Crystal, Symmetry, Functional, Result
BiMnFeCmO6, "P21, #4", r²SCAN+U, minimum Mn–O interatomic distance 1.90 angstrom; minimum Fe–O interatomic distance 2.09 angstrom; minimum Bi–O interatomic distance 2.26 angstrom; minimum Cm–O interatomic distance 2.33 angstrom
HfTe2, "R-3m, #166", r²SCAN+rVV10, minimum Hf–Te interatomic distance 2.88 angstrom